Calculations on orthorhombic vanadium boride V$_2$B$_3$ (space group Cmcm, #63) with r²SCAN yield a ρλ along the worst axis of 13.3 ×10⁻¹⁶ Ω m². With r²SCAN+U, we obtain for tetragonal calcium lanthanum copper oxide CaLa$_2$Cu$_2$O$_6$ (space group I4/mmm, #139) a shear elastic modulus of 74 GPa and an elastic modulus of 189 GPa. Calculations on monoclinic calcium rhodium germanide Ca$_2$Rh$_2$Ge (space group C2/c, #15) with r²SCAN yield a volume-normalized absorption cross section of a small nanosphere in water (400–700 nm) of 17 μm²/μm³ and a volume-normalized absorption cross section of a small nanosphere in water (700–1350 nm) of 5.6 μm²/μm³. Calculations on a boron atom occupying a silicon lattice site complexed with a sodium interstitial (B$_{Si}$–Na$_{i}$) in low quartz (SiO$_2$) with HSE (remark: the host may rearrange around B_Si–Na_i(-2); some electrons of B_Si–Na_i(-2) may be the host's own; the host may rearrange around Na_i(-1)) yield an E$_b$ (> 0 is attractive) for Fermi level at the conduction band minimum of 0.01 eV. Calculations on monoclinic palladium uranium chloride PdUCl$_6$ (space group C2/m, #12) with r²SCAN+rVV10 yield an energy above hull (E$_{hull}$) of 49 meV/atom, a crystal binding energy relative to isolated atoms of 3.89 eV per atom, a volumetric mass density of 4.45 g cm⁻³ and a formation energy with SOC of -1.609 eV per atom. With r²SCAN+rVV10, we obtain for orthorhombic thallium platinum uranium selenide TlPtUSe$_3$ (space group Cmcm, #63) a highest spin moment in any atom-centred sphere of 1.83 μB and an energy of the lowest competing magnetic order relative to the lowest altermagnetic order of -13 meV per magnetic atom. Calculations on an orthorhombic calcium magnesium germanide CaMgGe(100) slab (space group Pnma, #62) (14.8 Å film) with HSE03+SOC yield a computed lowest direct band-gap energy E$_{dir}$ of 0.407 eV. Calculations on rhombohedral yttrium magnesium chromium sulfide YMg$_2$Cr$_3$S$_8$ (space group R$\bar{3}$m, #166) (at 300 K) with r²SCAN yield a cubic anharmonic force as a percentage of the harmonic force at classical thermal displacements of 17, a four-phonon share of heat-carrying phonon scattering in per cent of 6 and an off-diagonal contribution to lattice thermal conductivity in percent of 2. With r²SCAN, we obtain for orthorhombic La-Cu-Ag compound La$_2$CuAg (space group Pmn2$_1$, #31) a N(E$_F$) of 0.51 per eV per atom. With r²SCAN, we obtain for a substitutional arsenic impurity (AsRu) in Ru (1 in 36) a N(E) within ~0.4 eV of E$_F$ of 0.816 states/eV per atom. Calculations on rhombohedral lithium strontium calcium bromide Li$_2$SrCaBr$_6$ (space group R3, #146) with r²SCAN+rVV10 yield a magnitude of the Ca quadrupole coupling constant of 0.482 MHz and a highest pure quadrupole resonance frequency of calcium of 0.103 MHz. Calculations on tetragonal Br2 Cl2 Cu1 Tl2 (space group I4/mmm, #139) with r²SCAN yield an atomic volume of 27.4 A^3/atom. With rSCAN, we obtain for wurtzite BP (space group P6$_3$mc, #186) (+4.5% shear strain between [1-100] and [11-20]) a hole effective mass (harmonic mean over directions) of 0.340 m_e, a strain energy per atom of 13.73 meV/atom and a σ$_{shear}$ of 8.392 GPa. With r²SCAN+U, we obtain for Mn2InTaO6 (space group R3) (at 300 K) a lattice thermal conductivity of 5.4 W/(m·K), an isotope-pure lattice thermal conductivity (LTC) of 5.4 W/(m·K), a lattice thermal conductivity κ$_L$ for 100 nm grains of 3.3 W/(m·K), a thermal diffusivity of the lattice of 1.9 mm²/s, an isochoric heat capacity Cv of 2.78 MJ/(m³ K) and a heat-capacity-weighted anharmonic linewidth-to-frequency ratio in percent of 3.0. With r²SCAN+rVV10, we obtain for a film of Al(110) on CaGa$_4$O$_7$(110) a d$_{min}$ (film–substrate) of 1.79 Å and an interface dipole Δ of 0.582 eV. With r²SCAN+U, we obtain for monoclinic sodium neptunium oxide Na$_2$NpO$_3$ (space group C2/m, #12) a saturation magnetisation μ_0M_s of 0.41 T. With r²SCAN, we obtain for YNi3Zn2 (space group Cmmm) a main component V$_{zz}$ of the EFG tensor at Y of 9.63 ×10²¹ V/m², a η$_Q$(Y) of 0.45, a main component V$_{zz}$ of the EFG tensor at Zn of 6.74 ×10²¹ V/m², a η$_Q$(Zn) of 0.28, a magnitude of the Zn quadrupole coupling constant of 19.9 MHz and a highest pure quadrupole resonance frequency of zinc of 5.87 MHz. With r²SCAN+rVV10, we obtain for C13H13ClN4O (space group P-1) a main component V$_{zz}$ of the EFG tensor at O of -18.0 ×10²¹ V/m², a η$_Q$(O) of 0.18, a magnitude of the O quadrupole coupling constant of 11.2 MHz, a highest pure quadrupole resonance frequency of oxygen of 3.32 MHz, a main component V$_{zz}$ of the EFG tensor at Cl of 34.4 ×10²¹ V/m² and a η$_Q$(Cl) of 0.28. Calculations on C12H16Cl4N2O6Pt (space group P-1) with r²SCAN+rVV10 yield a m$_h$ at 3° to [100] of 38 m_e. Calculations on Ba5La3Ga4O16 (space group P1) with r²SCAN yield an ω$_p$ of 0.56 eV, an rms band velocity at the Fermi level of 0.64 ×10⁵ m/s, a ρλ of 110 ×10⁻¹⁶ Ω m², an ω$_p$,min of 0.38 eV, a Drude plasma energy (maximum over directions) of 0.74 eV and a ρλ along the most favorable axis of 67.8 ×10⁻¹⁶ Ω m². With rMS-RPBEl, we obtain for a 2D sheet of trigonal scandium sulfide Sc$_2$S$_3$ (space group P$\bar{3}$m1, #164) (3 layers) a surface ionization energy of 6.96 eV. Calculations on monoclinic iron hafnium zirconium sulfide FeHfZrS$_5$ (space group P2$_1$/m, #11) with r²SCAN+rVV10 yield a volumetric mass density of 4.93 g cm⁻³, an energy relative to the most stable decomposition products of 23 meV/atom and a crystal binding energy relative to isolated atoms of 5.58 eV per atom. Calculations on orthorhombic Ni5 P3 Si2 (space group Pbca, #61) with r²SCAN yield a nearest-neighbour Ni–P distance of 2.20 Å and a nearest-neighbour Ni–Si distance of 2.25 Å. Calculations on rhombohedral Bi1 K1 Po2 (space group R$\bar{3}$m, #166) with r²SCAN+rVV10 yield a m$_e$* (∥ ab) of 0.072 m_e and an effective electron mass in the c direction of 0.59 m_e.